Computed values

crystal & space group & case & method & remark & result \\
\hline
Ti$_{3}$Nb$_{2}$Mn$_{6}$Sn & P$\bar{3}$m1, no. 164 & - & r²SCAN & - & ρ$_{calc}$ 6.98 g/cm^3; cohesive energy E$_{c}$ 4.20 eV/atom; electronic density of states at the Fermi level N(E$_{F}$) 0.51 per eV per atom \\
Ga$_{3}$P$_{2}$As & C2/m, no. 12 & - & HSE12 & - & computed E$_{g}$ 1.41 eV \\
BaGeOF4 & Pbcm & F vacancy, site 8e at 0.32 0.58 0.52 & r2SCAN with HSE06 band edges & further charges may be stable & zero-phonon line for hole capture in charge state -1 3.95 eV; E$_{rel}$ (h⁺ capture at q = -1) 2.10 eV; avg. phonon energy (h⁺ capture at q = -1) 47 meV; lower limit of the Huang-Rhys parameter for hole capture at q = -1 45.1; classical NMP hole-capture barrier (initial charge state -1) 0.41 eV; photoluminescence peak energy for radiative recombination of a valence-band hole with the defect in charge state -1 1.85 eV \\
InAl$_{2}$P$_{2}$As & P3m1, no. 156 & - & PET-MAD-S 1.6 (machine-learned potential) & - & formation energy per atom -0.54 eV/atom \\
orthorhombic antiperovskite Ca$_{3}$AsN & - & As vacancy defect & DD-RSH-CAM & further charges may be stable & (3+/2+) thermodynamic transition level above the valence band edge 0.11 eV; (3+/2+) thermodynamic transition level below the conduction band edge 1.81 eV; (2+/+) thermodynamic transition level above the valence band edge 0.61 eV; (2+/+) thermodynamic transition level below the conduction band edge 1.31 eV; (+/0) thermodynamic transition level above the valence band edge 1.92 eV; (+/0) thermodynamic transition level below the conduction band edge 0.00 eV \\
CrRh$_{4}$Ga$_{3}$ & R$\bar{3}$m, no. 166 & - & r²SCAN & metallic, and in good metals electrons carry most of the heat & B/G 2.42; v$_{l}$ 5.58 km s⁻¹; S-wave velocity V$_{S}$ 2.88 km s⁻¹; mean sound velocity v$_{m}$ 3.23 km s⁻¹; Debye temperature 403 K; minimum lattice thermal conductivity 1.1 W/(m K) \\
Sr$_{8}$Bi$_{2}$Sb$_{3}$ & Cmmm, no. 65 & - & r2SCAN+rVV10 & - & unscreened plasma frequency 1.49 eV; √⟨v_F²⟩ 3.68 ×10⁵ m/s; ρλ 87.3 ×10⁻¹⁶ Ω m²; ω$_{p}$,min 1.38 eV; ħω_p (max) 1.57 eV; ρλ product along the best axis 76.1 ×10⁻¹⁶ Ω m² \\
LiPaBr$_{4}$ & C2/m, no. 12 & - & r2SCAN+rVV10 shifted to the HSE06 gap & - & long-wavelength index of refraction 2.23; electronic part of the relative permittivity (ε$_{el}$) 4.98; optical birefringence (λ → ∞) 0.652; birefringence value (Δn) at λ = 589 nm 1.098; threshold energy for direct absorption of 1 per micrometer 0.92 eV \\
FeIrNiGa & F-43m & - & r²SCAN & - & cell parameter a 5.897 angstrom; ρ$_{calc}$ 12.19 g/cm^3; average nearest-neighbour interatomic distance 2.554 angstrom \\
Sr2SnVO6 & P21/c & (111) surface, ending in O (out of 4 O) over 3 O (out of 4 O) and O, from the bulk band edges & HSE06 & - & conduction band minimum below the vacuum level 3.53 eV \\
Zr5NbC6 & C2/m & - & r²SCAN & - & unscreened plasma frequency 4.34 eV; √⟨v_F²⟩ 7.14 ×10⁵ m/s; ρλ 18.9 ×10⁻¹⁶ Ω m²; ω$_{p}$,min 4.24 eV; ħω_p (max) 4.47 eV; ρλ product along the best axis 18.0 ×10⁻¹⁶ Ω m² \\
MgCd$_{2}$SeTe$_{2}$ & Cm, no. 8 & 8 GPa & evGW0@PBEsol & - & computed lowest direct bandgap 2.377 eV \\
AgHf$_{4}$N$_{3}$ & R$\bar{3}$m, no. 166 & - & r²SCAN & - & DOS at the Fermi level (SOC included) 0.22 per eV per atom \\
P41212 SiO2(101) on C2/c Nb2O5(100) & - & - & r2SCAN+rVV10 & - & d$_{min}$ (film–substrate) 1.63 angstrom \\
Y2CuB4O10 & P21/c & - & r²SCAN & - & shortest B–O bond length 1.41 angstrom; shortest Cu–O bond length 1.93 angstrom; shortest Y–O bond length 2.21 angstrom \\
CrPdAl$_{2}$ & P4/mmm, no. 123 & - & r²SCAN & - & Im ε$_{inter}$ at ħω = 0.5 eV 14; Im ε$_{inter}$ at ħω = 0.75 eV 15; Im ε$_{inter}$ at ħω = 1 eV 15; Im ε$_{inter}$ at ħω = 1.25 eV 15; Im ε$_{inter}$ at ħω = 1.5 eV 19; Im ε$_{inter}$ at ħω = 2 eV 17 \\